Calculated properties

| Crystal | Space group | Functional | Unit cell volume (Z = 4) [Å³] |
|---|---|---|---|
| sodium terbium oxide NaTbO2 | I4_1/amd, no. 141 | r2SCAN | 220.2 |
| Y-Sc-Pd-Cu compound YScPdCu | F-43m, no. 216 | r2SCAN+D3(BJ)-ATM | 305.8 |